Simulation summary

## Ag<sub>2</sub>MgBa (No. 166)
DFT-HSE06 results
cell volume (hexagonal axes): 351.7 Å³
number of formula units Z: 3
volume per atom: 29.31 Å³

## Rb4PdAs2S8 (P-1)
r2SCAN+rVV10 results
unit cell volume: 424.2 Å³
number of formula units Z: 1

## Tc2Ru5Ir (Amm2)
DFT-r2SCAN results
unit cell volume (16 atoms): 219.4 Å³
volume per atom: 13.71 Å³

## Cd3TeO6 (P21/c)
DFT-PBE results
unit-cell volume: 262.2 Å³
number of atoms in the cell: 20